First-principles data

Formula; Symmetry; System; Functional; Remark; Result; observed
amorphous Si60B27N13 (mass density 2.103 g cm⁻³); -; -; r²SCAN+rVV10; a learned potential made the glass; "phonon heat capacity Cv(500 K) in the harmonic approximation 0.986 kJ/(kg K); phonon heat capacity Cv(600 K) in the harmonic approximation 1.03 kJ/(kg K)"; -
Ba2CeYO5; Cmc2_1; -; r²SCAN+U; -; "principal component of the electric field gradient at the yttrium site 10.5 ×10²¹ V/m²; Y quadrupolar asymmetry parameter ηQ 0.11"; -
Mn2Ga5; P4/mbm; calculated at 300 K; DFT-r2SCAN; -; "ω at 50% κph accumulation 101 cm^-1; ω at 90% κph accumulation 171 cm^-1"; -
La2O2(SO4); C2/c; La-site Ca; r²SCAN with HSE06 band edges; further charges may be stable; "unpaired electron number in the q = +2 state 1; unpaired electron number in the q = +1 state 0.00; unpaired electron number in the q = -1 state 0.00"; -
K2AgIrH6; P-3m1; -; DFT-r2SCAN; -; conduction-band effective mass 0.66 m0; -
Sr5V2N6; C2/c; -; DFT-HSE06; -; calculated bandgap 1.2 eV; -
C8H18N2NiO6; P2_1; -; r²SCAN+rVV10; -; "effective density of states at the valence band edge at 300 K 4.3e+20 cm⁻³; energy offset ΔE to the next same-spin valence band 0.00 eV; depth of the opposite-spin valence-band top below the VBM 0.22 eV"; -
K2(NH3)H2; Cm; -; r²SCAN+rVV10; -; "hole density-of-states effective mass 4.2 m0; effective density of states at the valence band edge at 300 K 2.2e+20 cm⁻³; energy separation between the two highest valence bands 0.18 eV"; -
CoSb3; Im-3; -; DFT-r2SCAN; -; specific heat capacity at 300 K 0.225 kJ/(kg K); -
largely disordered RuZr on top of amorphous Al2O3, interfacial oxygen 2 nm⁻²; -; -; r²SCAN with HSE06 band edges; "a learned potential made the glass; doubtful"; Schottky barrier height for holes 4.723 eV; -
tetradymite-type Sb2Te2Se; -; valence-band holes; HSE06+SOC; -; "thermoelectric power at 600 K and a carrier density of 1e+18 cm⁻³ 84 uV/K; thermoelectric power at 600 K and a carrier density of 1e+19 cm⁻³ 218 uV/K; thermoelectric power at 600 K and a carrier density of 1e+20 cm⁻³ 178 uV/K"; -
monoclinic Ga2O3; -; complex formed by Ga-site Ge and Ga-site Ti; DFT-HSE06; -; "total magnetic moment in charge state +2 0 μB; total magnetic moment in charge state +1 1 μB"; -
alpha-GeSe; Pnma; -; HSE06, on the structure from r²SCAN+D4, of the electrons alone, at long wavelengths; -; "Δn (HSE06) 0.203; n (HSE06) 3.429"; refractive index 4.25 (at 589 nm)
K4NiPdSe4; C2/m; -; DFT-PBEsol; -; calculated bandgap 0.5 eV; -
NbCoMo4; Cmmm; -; DFT-r2SCAN; -; "ρ_calc 9.638 g/cc; mean nearest-neighbour (NN) spacing 2.691 Å; cell length a 4.458 Å; unit-cell edge length b 9.362 Å; cell length c 4.422 Å; ⟨dNN⟩ (Co site, 8-fold coordination) 2.729 Å"; -
LiTlCl4; C2/m; 2D sheet, 2-layer stack; r²SCAN+D4; -; cleavage energy Ecl 0.1 J/m2; -
Ba3Sn2P4; P21/c; Sn vacancy, site 4e at 0.35 0.62 0.41; r²SCAN+rVV10 with HSE06 band edges; further charges may be stable; PL band width W(300 K) for hole capture by the 0 state 0.32 eV; -
HgZnSe2; I-42d; (110) surface, 10.4 Å film; N12-SX; -; calculated direct band gap 1.762 eV; -
EuLuCuS3; Cmcm; -; DFT-HSE06; -; calculated direct band gap 1.59 eV; -
Zr4RhZn; P4/mmm; -; DFT-r2SCAN; -; "colour parameter L* 82; a* 0.00; colour coordinate b* 2; CIE 1976 a,b chroma 2"; -
moganite-type AlPO4; P2/c; -; DFT-r2SCAN; -; "electron polaron coupling constant α 1.96; electron-polaron binding energy Eb 175 meV; polaron-renormalized electron effective mass 0.74 m0; Fröhlich α (holes) 8.15; effective LO phonon energy ħω_LO 87 meV"; -
RuCu3Al5; I-4m2; uniaxially strained by +2.4% along [100]; DFT-PBEsol; -; "electronic density of states near the Fermi level (within about 0.2 eV) 0.485 states/eV per atom; total energy per atom referenced to zero strain 3.501 meV/atom; axial stress under uniaxial loading (tensile positive) 3.168 GPa"; -
berryite Ag2Pb3Bi7Cu3S16; -; -; DFT-r2SCAN; -; "E above hull 0.0 meV/atom; cohesive energy (E_coh) 3.30 eV per atom; ρ_calc 6.81 g/cc; energy of formation including the spin-orbit interaction -0.333 eV per atom"; density 6.899 g/cm³ (berryite, calculated from X-ray cell)
Ba2NbO4; I4/mmm; (001) surface; DFT-r2SCAN; -; surface energy per unit area 0.5 J/m2; -